First-principles data

At the LAK level, TiWAs in P-62m shows a cell volume (Z = 3) of 142.0 Å³.

According to PET-OMat-S (machine-learned potential), Al3Co4Ge in Pmmm, no. 47 has a volume of the conventional unit cell of 93.90 Å³ and a number of formula units Z of 1.

According to GGA-PBEsol, BiNa3Se4 in I-42m, no. 121 has a unit cell volume (Z = 2) of 532.8 Å³ and a volume per atom of 33.30 Å³.

At the r²SCAN+rVV10 level, AlO5Sr2Y in C2/m, no. 12 shows a volume of the conventional unit cell of 466.2 Å³ and a number of atoms in the cell of 36.

At the LDA level, 2H-tungsten ditelluride shows a cell volume of 144.7 Å³, a number of formula units Z of 2 and a volume per atom of 24.12 Å³.

At the r²SCAN level, MgSe4Zn3 in Pmn2_1, no. 31 shows a unit-cell volume of 378.1 Å³ and a number of formula units Z of 2.

According to r²SCAN, Al6N5P in P31m, no. 157 has a unit-cell volume (Z = 1) of 140.3 Å³.

At the rVV10 level, Re2S3Te in Pm, no. 6 shows a cell volume V of 123.2 Å³ and a number of formula units Z of 1.

According to PET-OMat-S (machine-learned potential), AgGa2MnTe4 in I-42m, no. 121 has a unit cell volume (16 atoms) of 509.1 Å³.

At the mBEEF level, In3GaN4 in P-43m shows a volume of the unit cell of 115.8 Å³ and a number of formula units Z of 1.

At the r²SCAN level, CsF4Fe in I4_1/a, no. 88 shows a unit cell volume of 491.5 Å³ and a number of formula units Z of 4.

At the r²SCAN+D4 level, ottemannite tin sesquisulfide shows a unit-cell volume of 485.6 Å³ and a number of formula units Z of 4.

According to PBE+U, CsBaNiO3 in Cmce has a unit cell volume (48 atoms) of 924.0 Å³.

According to Stillinger-Weber (force field), wurtzite zinc selenide in P6_3mc, no. 186 has a cell volume V (Z = 2) of 91.09 Å³.

According to MACE-MPA-0+D3(BJ) (machine-learned potential), Ga12S2Sb6Sn3Te in Fmm2, no. 42 has a conventional cell volume of 2635 Å³ and a number of formula units Z of 4.

At the GGA-PBE level, Li6SnWS8 in P-42m shows a unit cell volume (16 atoms) of 450.4 Å³.

At the r²SCAN level, AlHfIr2Sr in I-4m2, no. 119 shows a cell volume (Z = 2) of 207.6 Å³.

According to PET-OMAD-S+D3(BJ) (machine-learned potential), Ga2In2SSe3 in R3m, no. 160 has a unit cell volume (hexagonal axes) of 582.9 Å³ and a number of atoms in the cell of 24.

According to r²SCAN, NaO3Ru in Pnma, no. 62 has a conventional cell volume (20 atoms) of 212.6 Å³.

At the r²SCAN+rVV10 level, Zn3Al in I4/mmm shows a volume of the unit cell (Z = 2) of 117.5 Å³ and a volume per atom of 14.69 Å³.

At the LDA level, Al3CoIr2 in P-3m1, no. 164 shows a conventional cell volume of 74.97 Å³, a number of atoms in the cell of 6 and a volume per atom of 12.50 Å³.

According to r²SCAN+rVV10, BaClS2Sc in Pnma, no. 62 has a volume of the unit cell (20 atoms) of 485.0 Å³ and a volume per atom of 24.25 Å³.

At the GGA-PBEsol level, Cu3SSe3Ta in R3m, no. 160 shows a volume of the conventional unit cell (hexagonal axes) of 513.7 Å³ and a number of formula units Z of 3.

At the GFN1-xTB (tight binding) level, SSe6TeZr4 in P3m1, no. 156 (remark: doubtful: it relaxed to a cell whose proportions differ from the given one's by over 8%) shows a unit cell volume of 292.3 Å³ and a number of formula units Z of 1.

According to HSE, CuZnGe in F-43m has a unit cell volume (Z = 4) of 191.5 Å³ and a volume per atom of 15.96 Å³.

According to r²SCAN, BiCuS4Zr in Imma, no. 74 has a conventional cell volume of 624.8 Å³, a number of atoms in the cell of 28 and a volume per atom of 22.31 Å³.

At the GGA-PBE level, Be3MgO4 in I-42m, no. 121 shows a unit cell volume of 130.2 Å³ and a number of formula units Z of 2.

According to rev-vdW-DF2, CuZnSeBr in R3m has a volume of the conventional unit cell (hexagonal axes) of 278.0 Å³ and a number of formula units Z of 3.

According to AM05, B2NP in R3m, no. 160 has a unit cell volume (hexagonal axes) of 104.2 Å³ and a number of formula units Z of 3.

According to r²SCAN, bismuth nickelate in P2_1/c, no. 14 has a volume of the unit cell of 224.8 Å³ and a number of atoms in the cell of 20.

At the HSE level, Nb2Pb3Sn in Fdd2, no. 43 shows a unit cell volume of 1127 Å³, a number of atoms in the cell of 48 and a volume per atom of 23.48 Å³.

According to PET-OMat-S (machine-learned potential), tungsten digermanide in I4/mmm, no. 139 has a unit-cell volume of 92.68 Å³ and a number of formula units Z of 2.